Crystal  Space group  System  lab value  Functional  Remark  Result
bcc Fe  Im-3m  spins up-up-down  Fe (Im-3m): ordered moment 2.18 μB (for Fe, net of 3d and 4s parts, neutron diffraction)  WC  -  mean density of states in a window of roughly ±0.4 eV centred on E_F 1.264 states/eV per atom; spin polarization P close to the Fermi level 10.75 %; max. atomic spin moment m_s 1.992 μ_B; energy relative to the FM-initialized state 113.9 meV per Fe atom
C13H8AgF3N2O3S2  P-1  -  -  r2SCAN+rVV10  -  per-atom electron population of the occupied F(2p) states 5.1; VBM-referenced center of mass of the occupied F 2p partial DOS -6.67 eV
FeAs2O6  No. 12  at 600 K  -  r2SCAN+U  -  median group speed of heat-carrying modes in the direction of poorest heat conduction 2.4 km/s; median lifetime of phonons carrying heat along the worst-conducting direction 6.3 ps
orthorhombic molybdenum trioxide (100) with a hexagonal SrAgP(10-10) overlayer  -  -  -  r2SCAN+rVV10 with HSE06 band edges  -  VBO (SrAgP − MoO3) 3.10 eV; CBO (SrAgP − MoO3) 0.842 eV
CaYRhPd  No. 216  neutral yttrium vacancy (VY), Y-rich  -  DFT-r2SCAN  -  energy of formation 3.4 eV
Ti2CrMnIr2Al2  No. 115  193Ir nuclear gamma resonance (NGR) spectrum  -  DFT-r2SCAN  -  average isomer shift relative to Ir metal 0.93 mm/s
CuSi2P3  No. 44  p-type conduction  -  r2SCAN+SOC  The undoped crystal's own electrons and holes change the coefficient by 10 μV/K or more up to 10²⁰ per cm³ at 300 K, up to 10²⁰ at 600 K and up to 10²⁰ at 900 K, and the second set's often at heavier doping and lower temperature too. Those values, of which some even have their sign reversed, hang on the overlap, and on giving electrons and holes the same relaxation time. r2SCAN can close a real gap. HSE06 gives these bands a gap of 0.27 eV  Seebeck coefficient α for a doping density of 1e+18/cm³ at 300 K -9 μV K⁻¹; Seebeck coefficient α for a doping density of 1e+19/cm³ at 300 K -1 μV K⁻¹; Seebeck coefficient α for a doping density of 1e+20/cm³ at 300 K 63 μV K⁻¹; Seebeck coefficient α for a doping density of 1e+21/cm³ at 300 K 20 μV K⁻¹
TiCu3Zn4  P4/mmm  -  -  DFT-r2SCAN  -  formation energy -0.1 eV atom⁻¹